Simulation summary

CrFe₁₄Zn (space group Cmmm)
functional: r²SCAN
magnitude of the Zn quadrupole coupling constant: 7.05 MHz
highest NQR transition frequency for Zn: 2.10 MHz

Cs₂NaNiBr₆ (space group P-3m1)
functional: r2SCAN+U+rVV10
V_zz at the Br nucleus: 32.5 ×10²¹ V/m²
EFG asymmetry parameter η at the Br site: 0.06
magnitude of the Br quadrupole coupling constant: 243 MHz
highest NQR transition frequency for Br: 122 MHz

VPd2Au6 (space group C2/m)
functional: r²SCAN
remark: metallic, and in good metals electrons carry most of the heat
B/G: 3.97
longitudinal sound velocity: 3.60 km/s
transverse wave speed c_T: 1.56 km/s
average acoustic velocity: 1.76 km/s
characteristic Debye temperature Θ: 206 K
minimum lattice thermal conductivity: 0.57 W m-1 K-1

BaBe(PO₄)F (space group Cc), 600 K
functional: r²SCAN
100 × F_cubic/F_harmonic at classical thermal displacements: 20
percent of heat-carrying phonon scattering due to four-phonon processes: 18
tunnelling contribution as a percentage of thermal conductivity: 35

NbMoPd (space group P4/nmm), under biaxial strain of +2% in the (001) plane, other dimensions fixed
functional: CHGNet 0.3.0 (machine-learned potential)
lowest optical phonon frequency at Γ (imaginary shown as negative): 31.54 cm⁻¹

Cu₆GeMoS₈ (space group P6₃mc)
functional: r²SCAN
elastic modulus c11: 105 GPa
elastic modulus c12: 48.6 GPa
elastic modulus c13: 42.7 GPa
elastic modulus c33: 122 GPa
elastic modulus c44: 25.6 GPa

CuRuO₃F (space group P-1)
functional: r2SCAN+U
calculated energy gap: 0.79 eV

Ba₃Fe₄Pd₂As₆ (space group I4/mmm), double counting: fixed, bands: r2scan, kelvin: 600
functional: r2SCAN+DMFT at 600 K with a fixed double counting
DMFT magnetic-ion character of the band-edge states (lesser of the two edge values, 0 if there is no gap or a broad band defines it): 0.00 %

CoPt₄ (space group I4/m)
functional: r²SCAN
DOS at E_F with SOC: 0.98 per eV per atom
cohesive energy with SOC: 5.11 eV atom⁻¹

SnPt₂Se₆ (space group C2/m)
functional: rSCAN
calculated energy gap: 0.69 eV

LiCaRhF₆ (space group P-31c)
functional: r2SCAN shifted to the HSE06 gap
n_o(589 nm): 1.57
refractive index along the c axis at 589 nm: 1.56

Sr₂MgPtO₆ (space group R-3)
functional: r²SCAN
V/N: 12.3 Å^3/atom

Ta₂FeNi₉ (space group P4/mmm)
functional: r²SCAN
Drude plasma frequency: 2.51 eV
root-mean-square Fermi velocity: 2.01 ×10⁵ m/s
bulk resistivity × electron mean free path: 18.6 ×10⁻¹⁶ Ω m²
smallest intraband plasma frequency: 1.96 eV
largest principal plasma frequency: 2.74 eV
ρλ product along the best axis: 15.3 ×10⁻¹⁶ Ω m²

MnNi₁₂Sn₃ (space group P4/mmm), 119Sn Mössbauer spectrum
functional: r²SCAN
mean isomer shift δ with respect to CaSnO₃ or SnO₂: 1.39 mm/s

Rb₂TcI₄Br₂ (space group I4/mmm)
functional: r2SCAN+rVV10
first-neighbor distance r(Tc–Br): 2.51 Å
first-neighbor distance r(Tc–I): 2.74 Å
first-neighbor distance r(Rb–I): 3.86 Å

Al₇P₂As₃Sb₂ (space group R3m)
functional: PBEsol
E_form: -0.33 eV atom⁻¹

LaAuSb (space group P3m1)
functional: BEEF-vdW
E_form: -0.88 eV atom⁻¹

BiRh3O6 (space group Cmmm)
functional: r²SCAN
reflectivity at 450 nm: 37 %
reflectivity at 550 nm: 36 %
reflectivity at 633 nm: 28 %
reflectivity at 650 nm: 27 %

C13H17BrO3 (space group P21)
functional: r2SCAN+rVV10
energy offset between the first and second valence bands: 0.15 eV

C₁₄H₁₀ClN₃O₃S (space group P-1)
functional: r2SCAN+rVV10
E_form: -0.10 eV atom⁻¹

La₂Ir₃Al₉ (space group C2/c), 193Ir Mössbauer spectrum
functional: r²SCAN
average isomer shift relative to Ir metal: 0.30 mm/s

Mg₄MnTe₅ (space group I-4)
functional: r2SCAN+rVV10
mass density: 3.98 g/cm3
energy above the convex hull of competing phases: 11 meV per atom
crystal binding energy relative to isolated atoms: 3.25 eV atom⁻¹

Cu(111) on BaF2(111) (fluorite structure)
functional: r2SCAN+rVV10
remark: this method failed a lab check: a work of adhesion's change between two substrates
work of interfacial separation per unit area: 0.47 J m⁻²
work of adhesion W_ad (at most 2γ_metal): 0.47 J m⁻²
Young–Dupré contact angle: 138 degrees

La₅Sn₂ (space group C2/c)
functional: r²SCAN
avg. Bader charge (La): 0.74 e
avg. Bader charge (Sn): -1.85 e